Computed values

Compound	Space group	Functional	Result
C8H13CuN5O7	P-1	r2SCAN+rVV10	nearest neighbours (O–H) 0.97 Å; nearest neighbours (N–H) 1.03 Å; nearest neighbours (C–H) 1.08 Å; nearest neighbours (C–O) 1.25 Å; nearest neighbours (C–N) 1.31 Å; nearest neighbours (N–N) 1.36 Å
Li2Rb2Se4Th	C2/m	r2SCAN+rVV10	nearest neighbours (Li–Se) 2.56 Å; nearest neighbours (Th–Se) 2.90 Å; nearest neighbours (Rb–Se) 3.49 Å
AtBr8Tl5	I-4	r2SCAN+rVV10	nearest neighbours (At–Br) 2.76 Å; nearest neighbours (Tl–Br) 3.08 Å
Br4PbTl2	Pbam	r2SCAN+rVV10	nearest neighbours (Pb–Br) 2.99 Å; nearest neighbours (Tl–Br) 3.27 Å
As5Zr2	Cmcm	r2SCAN+rVV10	nearest neighbours (As–As) 2.62 Å; nearest neighbours (Zr–As) 2.78 Å
Fe4Ni4Rh5	I4/m	r2SCAN	nearest neighbours (Ni–Ni) 2.45 Å; nearest neighbours (Ni–Rh) 2.53 Å; nearest neighbours (Fe–Rh) 2.54 Å
Ag2O4PRb	I-42m	r2SCAN	nearest neighbours (P–O) 1.55 Å; nearest neighbours (Ag–O) 2.36 Å; nearest neighbours (Rb–O) 2.94 Å
Re6IrPd	P-6m2	r2SCAN	nearest neighbours (Re–Re) 2.65 Å; nearest neighbours (Re–Ir) 2.75 Å; nearest neighbours (Re–Pd) 2.75 Å